DFT results

Zn<sub>16</sub>PSe<sub>15</sub> [Cm]; r2SCANh; atomic volume 22.5 Å³/atom
BiLi<sub>4</sub>Rb<sub>2</sub>Sb [Pmm2]; r2SCAN+rVV10 shifted to the HSE06 gap; n(0) 2.56; ε<sub>∞</sub> 6.58; refractive index at 589 nm 3.14; birefringence in the long-wavelength limit 0.040; birefringence at a wavelength of 589 nm 0.376; direct absorption edge (α = 1 μm⁻¹) 1.64 eV
WTaS<sub>3</sub>Te [Cm], free-standing 2D crystal, N = 2 layers; optB88-vdW; cleavage energy E<sub>cl</sub> 0.47 J/m²
amorphous 65.8SiO<sub>2</sub>·27.5Ta<sub>2</sub>O<sub>5</sub>·6.7Y<sub>2</sub>O<sub>3</sub>; r²SCAN (remark: a learned potential made the glass); theoretical E<sub>gap</sub> (incl. tail states) 3.987 eV
Zn<sub>2</sub>BaP<sub>2</sub> [I4/mmm]; GW (G0W0@HSE06); theoretical E<sub>gap</sub> 0.83 eV
C6H10N8S2 [C2/c]; r2SCAN+rVV10; effective mass of electrons 4.90 mₑ
GeP<sub>2</sub> [Pbam]; r2SCAN+rVV10; shear modulus 20.6 GPa; Young's modulus 49.5 GPa; negative ratio of transverse to axial strain 0.20; theoretical density 3.50 g/cm³; bulk modulus 20.6 GPa; universal anisotropy 3.9
Cu3Pd4O12 [Im-3]; r²SCAN; theoretical E<sub>gap</sub> 0.00 eV
monoclinic Na2Ga2Te3S [C2]; r2SCAN+rVV10; ⟨q<sub>Bader</sub>⟩(Na) 0.85 e; ⟨q<sub>Bader</sub>⟩(Ga) 0.88 e; ⟨q<sub>Bader</sub>⟩(Te) -0.79 e; ⟨q<sub>Bader</sub>⟩(S) -1.09 e
SnPtMg<sub>2</sub> [P6<sub>3</sub>/mmc]; GGA-PBEsol; elastic stiffness c33 170.7 GPa; elastic stiffness c44 37.32 GPa; Poisson's ratio ν<sub>H</sub> in the Hill approximation 0.322; speed of sound (longitudinal, polycrystalline) 4.256 km/s; transverse sound velocity v<sub>t</sub> of the polycrystalline aggregate 2.179 km/s; Debye temperature from elastic wave velocities 270.8 K
K<sub>2</sub>Cu<sub>3</sub>Se<sub>4</sub>O<sub>12</sub> [P-1]; r2SCAN+U; magnetic moment per atom 0.00 μ_B/atom
Pm-3m AuZn(110)/R3m BaTiO<sub>3</sub>(11-20) stack; r2SCAN+rVV10; shortest nearest-neighbor distance across the interface 1.91 angstrom; interface dipole (ID) 1.06 eV